Bi2OS2 (P4/nmm)
functional: r²SCAN + spin-orbit coupling
remark: The undoped crystal's own electrons and holes change the coefficient by 10 μV/K or more up to 10¹⁸ per cm³ at 600 K and up to 10¹⁹ at 900 K, and the second set's often at heavier doping and lower temperature too. Those values, of which some even have their sign reversed, hang on the gap, and on giving electrons and holes the same relaxation time. r2SCAN usually makes a gap too narrow. HSE06 gives these bands a gap of 0.64 eV
intrinsic σ/τ along the a axis at 300 K: 0.00090 ×10¹⁸ per Ω m s
intrinsic σ/τ along the a axis at 600 K: 0.22 ×10¹⁸ per Ω m s
intrinsic σ/τ along the a axis at 900 K: 1.6 ×10¹⁸ per Ω m s

ordered CdTe₀.₂Se₀.₈ (No. 156)
functional: HSE06 + spin-orbit coupling
intrinsic σ/τ along the a axis at 300 K: 1.2e-05 ×10¹⁸ per Ω m s
intrinsic σ/τ along the a axis at 600 K: 0.0078 ×10¹⁸ per Ω m s
intrinsic σ/τ along the a axis at 900 K: 0.085 ×10¹⁸ per Ω m s

TeSe₃O (No. 1)
functional: r²SCAN + spin-orbit coupling
remark: The undoped crystal's own electrons and holes change the coefficient by 10 μV/K or more up to 10¹⁸ per cm³ at 900 K, and the second set's often at heavier doping and lower temperature too. Those values hang on the gap, and on giving electrons and holes the same relaxation time. r2SCAN usually makes a gap too narrow. HSE06 gives these bands a gap of 1.97 eV
largest principal value of the undoped σ/τ tensor at 900 K: 0.0021 ×10¹⁸ per Ω m s
second-largest eigenvalue of the σ/τ tensor at zero doping and 900 K: 0.00093 ×10¹⁸ per Ω m s
undoped electrical conductivity over relaxation time along the third principal axis at 900 K: 0.00059 ×10¹⁸ per Ω m s

ZnWN₂ (No. 194)
functional: r²SCAN + spin-orbit coupling
remark: The undoped crystal's own electrons and holes change the coefficient by 10 μV/K or more up to 10¹⁸ per cm³ at 600 K and up to 10¹⁹ at 900 K, and the second set's often at heavier doping and lower temperature too. Those values, of which some even have their sign reversed, hang on the gap, and on giving electrons and holes the same relaxation time. r2SCAN usually makes a gap too narrow. HSE06 gives these bands a gap of 0.95 eV
intrinsic conductivity per unit relaxation time (σ/τ) at T = 300 K: 0.00022 ×10¹⁸ per Ω m s
intrinsic conductivity per unit relaxation time (σ/τ) at T = 600 K: 0.067 ×10¹⁸ per Ω m s
intrinsic conductivity per unit relaxation time (σ/τ) at T = 900 K: 0.57 ×10¹⁸ per Ω m s

ScAgSn (No. 189)
functional: HSE06 + spin-orbit coupling
intrinsic conductivity per unit relaxation time (σ/τ) at T = 300 K: 52 ×10¹⁸ per Ω m s
intrinsic conductivity per unit relaxation time (σ/τ) at T = 600 K: 53 ×10¹⁸ per Ω m s
intrinsic conductivity per unit relaxation time (σ/τ) at T = 900 K: 55 ×10¹⁸ per Ω m s

ordered ZrSb₀.₅P₀.₅ (No. 194)
functional: HSE06 + spin-orbit coupling
intrinsic conductivity per unit relaxation time (σ/τ) at T = 300 K: 120 ×10¹⁸ per Ω m s
intrinsic conductivity per unit relaxation time (σ/τ) at T = 600 K: 120 ×10¹⁸ per Ω m s
intrinsic conductivity per unit relaxation time (σ/τ) at T = 900 K: 130 ×10¹⁸ per Ω m s

ordered Bi₂Te₁.₅Se₁.₅ (No. 160)
functional: r²SCAN + spin-orbit coupling
remark: The undoped crystal's own electrons and holes change the coefficient by 10 μV/K or more up to 10¹⁹ per cm³ at 300 K, up to 10²⁰ at 600 K and up to 10²⁰ at 900 K, and the second set's often at heavier doping and lower temperature too. Those values hang on the gap, and on giving electrons and holes the same relaxation time. r2SCAN usually makes a gap too narrow. HSE06 gives these bands a gap of 0.17 eV
intrinsic conductivity per unit relaxation time (σ/τ) at T = 600 K: 1.2 ×10¹⁸ per Ω m s
intrinsic conductivity per unit relaxation time (σ/τ) at T = 900 K: 2.8 ×10¹⁸ per Ω m s

SrMgSi (Pnma)
functional: HSE06 + spin-orbit coupling
intrinsic conductivity per unit relaxation time (σ/τ) at T = 300 K: 0.0019 ×10¹⁸ per Ω m s
intrinsic conductivity per unit relaxation time (σ/τ) at T = 600 K: 0.17 ×10¹⁸ per Ω m s
intrinsic conductivity per unit relaxation time (σ/τ) at T = 900 K: 1.0 ×10¹⁸ per Ω m s

Ba₂SiN₂ (No. 64)
functional: r²SCAN + spin-orbit coupling
remark: The undoped crystal's own electrons and holes change the coefficient by 10 μV/K or more up to 10²⁰ per cm³ at 300 K, up to 10²⁰ at 600 K and up to 10²¹ at 900 K, and the second set's often at heavier doping and lower temperature too. Those values, of which some even have their sign reversed, hang on the overlap, and on giving electrons and holes the same relaxation time. r2SCAN can close a real gap
intrinsic σ/τ along the a axis at 300 K: 25 ×10¹⁸ per Ω m s
intrinsic σ/τ along the a axis at 600 K: 49 ×10¹⁸ per Ω m s
intrinsic σ/τ along the a axis at 900 K: 67 ×10¹⁸ per Ω m s
conductivity-to-relaxation-time ratio (undoped, b direction, 300 K): 2.0 ×10¹⁸ per Ω m s
conductivity-to-relaxation-time ratio (undoped, b direction, 600 K): 2.6 ×10¹⁸ per Ω m s
conductivity-to-relaxation-time ratio (undoped, b direction, 900 K): 3.1 ×10¹⁸ per Ω m s

Pb₂Se₅ (No. 1)
functional: HSE06 + spin-orbit coupling
largest principal value of the undoped σ/τ tensor at 300 K: 4e-05 ×10¹⁸ per Ω m s
largest principal value of the undoped σ/τ tensor at 600 K: 0.048 ×10¹⁸ per Ω m s
largest principal value of the undoped σ/τ tensor at 900 K: 0.71 ×10¹⁸ per Ω m s
second-largest eigenvalue of the σ/τ tensor at zero doping and 300 K: 1.3e-05 ×10¹⁸ per Ω m s
second-largest eigenvalue of the σ/τ tensor at zero doping and 600 K: 0.012 ×10¹⁸ per Ω m s
second-largest eigenvalue of the σ/τ tensor at zero doping and 900 K: 0.17 ×10¹⁸ per Ω m s

HgCrO₄ (No. 63)
functional: r²SCAN + spin-orbit coupling
intrinsic σ/τ along the a axis at 900 K: 0.00011 ×10¹⁸ per Ω m s
conductivity-to-relaxation-time ratio (undoped, b direction, 900 K): 0.00020 ×10¹⁸ per Ω m s
σcc/τ at zero doping and T = 900 K: 0.00036 ×10¹⁸ per Ω m s

Sr₅As₂P₆ (No. 12)
functional: HSE06 + spin-orbit coupling
intrinsic conductivity per unit relaxation time (σ/τ) at T = 900 K: 0.00026 ×10¹⁸ per Ω m s